Simulation summary

| compound | symmetry | system | functional | remark | E<sub>ads</sub>(dissociated N<sub>2</sub>, adjacent fragments, r2SCAN) [eV] |
|---|---|---|---|---|---|
| Fe<sub>3</sub>C (triiron carbide) | P6<sub>3</sub>22, hexagonal | (10-11) surface plane | r²SCAN | on (10−11), next to Fe | 0.63 |